DFT results

Y8NiAg2 in C2/m
functional: r²SCAN
elastic stiffness constant C44: 29.3 GPa
elastic stiffness constant C55: 13.6 GPa
elastic stiffness constant C66: 30.4 GPa
elastic stiffness constant C15: -2.6 GPa
elastic stiffness constant C25: 2.2 GPa
elastic stiffness constant C35: -5.9 GPa

CaLaRhGa in Amm2
functional: r²SCAN
elastic stiffness constant C11: 85.4 GPa
elastic stiffness constant C12: 49.5 GPa
elastic stiffness constant C13: 42.9 GPa
elastic stiffness constant C22: 79.8 GPa
elastic stiffness constant C23: 39.4 GPa
elastic stiffness constant C33: 66.8 GPa

BaPd(SeO3)2 in C2/c
functional: r²SCAN
elastic stiffness constant C46: 9.0 GPa

HfCu6Al in Pmm2
functional: r²SCAN
elastic stiffness constant C44: 6.0 GPa
elastic stiffness constant C55: 57.0 GPa
elastic stiffness constant C66: 20.1 GPa

MnSc2TiO6 in R3
functional: r2SCAN+U
elastic stiffness constant C15: 3.4 GPa

Nb2Co3Zn in P63/mmc
functional: r²SCAN
elastic stiffness constant C11: 316 GPa
elastic stiffness constant C12: 143 GPa
elastic stiffness constant C13: 110 GPa
elastic stiffness constant C33: 290 GPa
elastic stiffness constant C44: 43.3 GPa

Sr3GeO in Pnma
functional: r2SCAN+rVV10
elastic stiffness constant C11: 94.6 GPa
elastic stiffness constant C12: 20.6 GPa
elastic stiffness constant C13: 31.1 GPa
elastic stiffness constant C22: 103 GPa
elastic stiffness constant C23: 30.2 GPa
elastic stiffness constant C33: 99.9 GPa

beta-copper divanadate
functional: r²SCAN
elastic stiffness constant C44: 59.2 GPa
elastic stiffness constant C55: 37.7 GPa
elastic stiffness constant C66: 17.6 GPa
elastic stiffness constant C15: -4.1 GPa
elastic stiffness constant C25: -12.9 GPa
elastic stiffness constant C35: -40.9 GPa